Computed values

CdCs2Ge4 (Imm2) by HSE06 -> calculated lowest direct bandgap 1.98 eV
LuTlTe2 (P63/mmc) by HSE06 -> calculated lowest direct bandgap 2.35 eV
Al2C3N6 (C2/m) by r2SCAN+rVV10 -> calculated lowest direct bandgap 3.37 eV
double perovskite MgPb2TeO6 (R-3) by r2SCANh -> calculated lowest direct bandgap 4.38 eV, density 8.69 g/cm^3, energy relative to competing phases 5 meV/atom
CsIClF (P4mm) by r2SCAN -> calculated lowest direct bandgap 2.16 eV
LaBe2H7 (P1) by HSE06 -> calculated lowest direct bandgap 4.27 eV
wolframite InTaO4 (P2/c) by HSE06 -> calculated lowest direct bandgap 5.53 eV, density 8.25 g/cm^3
Au2PbSe2 (I41/amd) by HSE06 -> calculated lowest direct bandgap 1.36 eV
ThRb2F6 (P-62m) by r2SCAN -> calculated lowest direct bandgap 7.20 eV
In5TlSe8 (C2/m) by HSE06 -> calculated lowest direct bandgap 1.92 eV
Cs2S2O7 (C2) by HSE06 -> calculated lowest direct bandgap 6.80 eV
ZnBaAsH (P4/nmm) by HSE06 -> calculated lowest direct bandgap 0.94 eV
Ag2SnAs2O6 (P-3m1) by r2SCAN -> calculated lowest direct bandgap 2.41 eV
CoYO3 (Pnma) by HSE06 -> calculated lowest direct bandgap 3.20 eV
LiNaS (P4/nmm) by HSE06 -> calculated lowest direct bandgap 4.28 eV
ThCaF6 (P-6m2) by HSE06 -> calculated lowest direct bandgap 7.66 eV